Computed values

| crystal | symmetry | functional | result |
|---|---|---|---|
| Cd<sub>3</sub>Na<sub>2</sub>Br<sub>8</sub> | C2/m | r2SCAN+rVV10 | hole effective mass at 10 degrees from the direction perpendicular to the ab plane 1.6 m_0; hole effective mass along [010] 3.0 m_0; m<sub>h</sub>* (10° from a) 8.0 m_0 |
| Ta<sub>2</sub>Si | Pnma | DFT-r2SCAN | real permittivity ε′ at 633 nm 4.3; ε″(633 nm) 24 |
| PtSbTe<sub>4</sub> | P2/m | r2SCAN+rVV10 | ρλ product along the least favorable axis 29.4 ×10⁻¹⁶ Ω m² |
| BiCu<sub>3</sub>Se<sub>4</sub> | I-42m | DFT-r2SCAN | electronic density of states near the Fermi level (within about 0.2 eV) 0.594 states/eV per atom |
| Al<sub>7</sub>Cr | Fm-3m | DFT-r2SCAN | unit-cell edge length a 7.926 angstrom |
| Pt<sub>2</sub>Mg<sub>3</sub>Sc<sub>3</sub> | P-62m | DFT-r2SCAN | average Bader charge of Sc 1.46 e; average Bader charge of Mg 0.70 e; average Bader charge of Pt -3.24 e |
| Y4FeZn | C2/c | DFT-r2SCAN | volume 26 Å3/atom |
| Cu<sub>2</sub>NiCa<sub>8</sub> | C2/m | r2SCAN+rVV10 | Ca 3d PDOS at E<sub>F</sub> (states/eV/Ca atom) 0.56; Ni 3d PDOS at E<sub>F</sub> (states/eV/Ni atom) 0.16; Cu 3d PDOS at E<sub>F</sub> (states/eV/Cu atom) 0.049 |